First-principles data

Within r²SCAN+rVV10, Tl2MnCl5Br (I4mm) is found to have a unit cell volume (Z = 2) of 456.6 Å³ and a volume per atom of 25.37 Å³.
Within PBEsol, ZrSnO4 (Pmma) is found to have a unit cell volume of 246.8 Å³ and a number of formula units Z of 2.
Within r²SCAN+D3(BJ), Al3GaSb2As2 (Amm2) is found to have a cell volume V of 410.3 Å³ and a number of formula units Z of 2.
Within PBEsol, SrZrSi2O7 (Cmcm) is found to have a unit cell volume of 571.8 Å³ and a number of atoms in the cell of 44.